Calculated properties

Crystal; Symmetry; Functional; Remark; Result
Al1 Cu3; Pm-3n; AM05; -; "volume of the conventional unit cell 96.81 Å³; number of formula units Z 2"
Fe3 Ga1 Ni4; Fmmm; DFT (PBEsol); -; volume of the conventional unit cell (32 atoms) 351.9 Å³
Ga1 S5 Sr1 Ta1; C2/c; TM; doubtful: the cell isn't fully relaxed; volume of the conventional unit cell (32 atoms) 733.0 Å³
C5 Ta2 Ti1 W2; C2/m; r2SCAN meta-GGA; -; volume of the conventional unit cell (Z = 2) 213.5 Å³
CsBiSSe; R3m; r2SCAN meta-GGA; -; volume of the conventional unit cell (hexagonal axes, Z = 3) 389.6 Å³
CsCl-type MgRh; -; DFT (PBE); -; volume of the conventional unit cell (Z = 1) 30.43 Å³
Mo1 O3; P6_3/m; r2SCAN+U; -; volume of the conventional unit cell (24 atoms) 368.9 Å³
Al8 Cr4 Si3; P-1; r2SCAN meta-GGA; -; "volume of the conventional unit cell 209.1 Å³; number of formula units Z 1"
F3 V1; Fd-3m; r2SCAN+U+rVV10; -; volume of the conventional unit cell (Z = 16) 1105 Å³
O3 Pb1 Zr1; Amm2; r2SCAN meta-GGA; -; "volume of the conventional unit cell 146.9 Å³; number of atoms in the cell 10"
S1 Se1 W1; P-3m1; rev-vdW-DF2; -; "volume of the conventional unit cell 232.8 Å³; number of atoms in the cell 12"
HfTe3; P21/m; vdW-DF3-opt2; -; "volume of the conventional unit cell (Z = 2) 228.5 Å³; volume per atom 28.56 Å³"
Au2 La1 Li2; I4/mmm; AM05; -; volume of the conventional unit cell (Z = 2) 204.6 Å³
Au1 Cl2 Cs1 I1 Rb3; Pm; PBEsol+D3(BJ); -; "volume of the conventional unit cell 309.1 Å³; number of formula units Z 1; volume per atom 38.64 Å³"
Co1 H2 Zr1; Cmmm; DFT (PBEsol); -; "volume of the conventional unit cell (16 atoms) 135.4 Å³; volume per atom 8.464 Å³"
Ba1 Hf1 O6 P2; R-3; DFT (PBEsol); -; volume of the conventional unit cell (hexagonal axes, 30 atoms) 440.7 Å³
Al1 Ga1 In2 S4; I-42m; HSE06 hybrid DFT; -; "volume of the conventional unit cell 368.7 Å³; number of formula units Z 2"
Mg3Ti4(PO4)6; P-1; r2SCAN+U; -; "volume of the conventional unit cell 418.1 Å³; number of atoms in the cell 37"
Ba1 Ir1 Pb1; P4/nmm; r2SCAN meta-GGA; -; "volume of the conventional unit cell 177.8 Å³; number of formula units Z 2"
Cr2 Cu1 Sc1 Se6; R3; SevenNet-0 (machine-learned potential); -; volume of the conventional unit cell (hexagonal axes, 30 atoms) 628.4 Å³
C2 Ge2 Pb1 Si3; P3m1; GFN1-xTB (tight binding); -; volume of the conventional unit cell (8 atoms) 147.0 Å³
Ba3 Bi4 Rh1 Sc1; Cm; r2SCAN meta-GGA; -; "volume of the conventional unit cell 5075 Å³; number of atoms in the cell 144"
MgHgZn2Se2S2; Cm; vdW-DF-C09; -; "volume of the conventional unit cell (16 atoms) 378.4 Å³; volume per atom 23.65 Å³"
rhombohedral perovskite KNbO3; -; PW91; -; "volume of the conventional unit cell (hexagonal axes) 200.1 Å³; number of formula units Z 3; volume per atom 13.34 Å³"